PET-OMat-S+D3(BJ) (machine-learned potential) gives In2Ga2Se3Te (P3m1) a unit-cell volume of 225.3 Å³ and a number of atoms in the cell of 8.
r2SCAN+rVV10 gives C3Cl6 (No. 8) a unit-cell volume of 376.4 Å³ and a number of atoms in the cell of 18.
MACE-MPA-0 (machine-learned potential) predicts that La2CdZnSb2O2 (P-4m2) has a unit-cell volume of 179.3 Å³ and a number of formula units Z of 1.
PBEsol gives AuPb (No. 194) a unit-cell volume (4 atoms) of 99.21 Å³.
r2SCAN predicts that LaPRh (No. 109) has a unit-cell volume of 246.6 Å³ and a number of formula units Z of 4.
r2SCAN predicts that CLa3Sb (No. 221) has a unit-cell volume (5 atoms) of 139.6 Å³ and a volume per atom of 27.92 Å³.
HSE06 predicts that BeSe2Zn (No. 8) has a unit-cell volume (8 atoms) of 160.3 Å³ and a volume per atom of 20.03 Å³.
r2SCAN gives Ga4TaV3 (No. 8) a unit-cell volume of 232.1 Å³ and a number of atoms in the cell of 16.
HSE06 predicts that BaLi3N4NbSr (No. 9) has a unit-cell volume (40 atoms) of 597.6 Å³ and a volume per atom of 14.94 Å³.
PBE predicts that AlCuS2 (No. 160) has a unit-cell volume (hexagonal axes) of 229.6 Å³, a number of atoms in the cell of 12 and a volume per atom of 19.13 Å³.
PET-OMat-S (machine-learned potential) predicts that CuLa2Zn2 (No. 12) has a unit-cell volume (Z = 4) of 472.3 Å³.
r2SCAN+rVV10 predicts that SrAlSiH (P3m1) has a unit-cell volume (Z = 1) of 75.80 Å³.
SevenNet-0+D3(BJ) (machine-learned potential) gives BeTe (No. 164) (remark: doubtful: it relaxed to a cell whose proportions differ from the given one's by over 8%) a unit-cell volume of 87.75 Å³ and a number of atoms in the cell of 4.
TM predicts that O3Sb2 (No. 186) has a unit-cell volume (20 atoms) of 270.1 Å³ and a volume per atom of 13.50 Å³.
r2SCAN predicts that In2Sb4SnZn (No. 25) has a unit-cell volume of 268.1 Å³ and a number of formula units Z of 1.
revPBE gives Sr2ZrGeO6 (Fm-3m) a unit-cell volume of 522.3 Å³, a number of atoms in the cell of 40 and a volume per atom of 13.06 Å³.
MACE-MPA-0 (machine-learned potential) gives CaFe2Se4 (No. 227) (remark: not the ground state) a unit-cell volume (Z = 8) of 1245 Å³.
PBEsol predicts that AgCu2Sc3Se6 (No. 162) has a unit-cell volume (Z = 1) of 231.7 Å³.
PET-MAD-S 1.6 (machine-learned potential) predicts that AlGa2NSb2 (No. 119) has a unit-cell volume of 265.2 Å³ and a number of atoms in the cell of 12.
r2SCAN-L predicts that LaP2 (No. 225) has a unit-cell volume of 318.9 Å³ and a number of formula units Z of 4.
r2SCAN predicts that BaCeKO6Sb (No. 216) has a unit-cell volume (40 atoms) of 602.0 Å³.
r2SCAN gives FeNbO4 (No. 22) a unit-cell volume of 295.0 Å³, a number of atoms in the cell of 24 and a volume per atom of 12.29 Å³.
r2SCAN+rVV10 gives Ag3As2CsK2 (No. 166) a unit-cell volume (hexagonal axes) of 675.8 Å³ and a number of formula units Z of 3.
r2SCAN predicts that AlPd2ScSr (No. 119) has a unit-cell volume of 217.6 Å³, a number of atoms in the cell of 10 and a volume per atom of 21.76 Å³.